{"compound": "Mg6SbAs3", "space_group": "R-3m", "method": "PET-OMat-S (machine-learned potential)", "unit cell volume (hexagonal axes) [Å³]": 757.6, "number of atoms in the cell": 30, "volume per atom [Å³]": 25.25}
{"compound": "stannite Cu2ZnSiTe4", "space_group": "I-42m", "method": "SCAN+rVV10", "unit cell volume [Å³]": 414.4, "number of atoms in the cell": 16}
{"compound": "CdCl3", "space_group": "C2", "method": "PBEsol", "remark": "doubtful", "unit cell volume [Å³]": 511.3, "number of atoms in the cell": 16}
{"compound": "PdPt3Te4", "space_group": "C2/m", "method": "HSE03", "unit cell volume [Å³]": 345.6, "number of formula units Z": 2, "volume per atom [Å³]": 21.60}
{"compound": "Sc2Ge", "space_group": "P4/nmm", "method": "r²SCAN+rVV10", "unit cell volume [Å³]": 122.6, "number of atoms in the cell": 6}
{"compound": "zinc silicon nitride (ZnSiN2)", "space_group": "P3m1", "method": "PET-OMat-S (machine-learned potential)", "unit cell volume (Z = 1) [Å³]": 43.09, "volume per atom [Å³]": 10.77}
{"compound": "Pd5CaSe", "space_group": "P4/mmm", "method": "r²SCAN+rVV10", "unit cell volume [Å³]": 117.9, "number of formula units Z": 1}
{"compound": "Cr5RuB4", "space_group": "P4/m", "method": "PBE", "unit cell volume (10 atoms) [Å³]": 92.30}
{"compound": "BaAgLiSe2", "space_group": "Cmme", "method": "r2SCAN", "unit cell volume (Z = 4) [Å³]": 502.6}
{"compound": "V2Fe3CoGa2", "space_group": "R3m", "method": "PBEsol", "unit cell volume (hexagonal axes) [Å³]": 270.9, "number of formula units Z": 3}
{"compound": "ecandrewsite (zinc metatitanate)", "method": "PET-MAD-S 1.6+D3(BJ) (machine-learned potential)", "unit cell volume (hexagonal axes, Z = 6) [Å³]": 305.5}
{"compound": "TiMoIrAg", "space_group": "Pmm2", "method": "PET-OMat-S (machine-learned potential)", "unit cell volume [Å³]": 62.81, "number of formula units Z": 1}
{"compound": "Bi2Si3O9", "space_group": "P6_3/m", "method": "r²SCAN+D3(BJ)", "unit cell volume (28 atoms) [Å³]": 378.6}
{"compound": "RbAg2Se2", "space_group": "I4/mmm", "method": "r2SCAN", "unit cell volume [Å³]": 263.3, "number of atoms in the cell": 10}
{"compound": "Zr4GaSi", "space_group": "I422", "method": "r2SCAN", "unit cell volume (12 atoms) [Å³]": 238.6}
{"compound": "SiC", "space_group": "P-6m2", "method": "LDA", "unit cell volume (Z = 1) [Å³]": 17.80, "volume per atom [Å³]": 8.898}
{"compound": "B2 FeCo", "space_group": "Pm-3m", "method": "SCAN", "unit cell volume (Z = 1) [Å³]": 22.44}
{"compound": "Y3SeBr7", "space_group": "P3m1", "method": "r²SCAN+rVV10", "unit cell volume [Å³]": 362.8, "number of atoms in the cell": 11, "volume per atom [Å³]": 32.98}
{"compound": "Mg4Pt4Ag2Ge5", "space_group": "I-4", "method": "PBEsol", "unit cell volume [Å³]": 556.8, "number of formula units Z": 2}
{"compound": "Fe2PdNi6", "space_group": "C2/m", "method": "SevenNet-0 (machine-learned potential)", "unit cell volume (Z = 2) [Å³]": 206.4, "volume per atom [Å³]": 11.47}
{"compound": "Nd5Ir3", "space_group": "P4/ncc", "method": "r2SCAN", "unit cell volume (32 atoms) [Å³]": 827.2}
{"compound": "In3Ga2N5", "space_group": "I-4m2", "method": "optPBE-vdW", "unit cell volume [Å³]": 287.3, "number of formula units Z": 2}
{"compound": "La2Mn2O3Te2", "space_group": "Immm", "method": "r2SCAN", "unit cell volume (Z = 2) [Å³]": 361.3}
{"compound": "Na3CoCr3Se8", "space_group": "R-3m", "method": "r2SCAN", "unit cell volume (hexagonal axes, 45 atoms) [Å³]": 960.3, "volume per atom [Å³]": 21.34}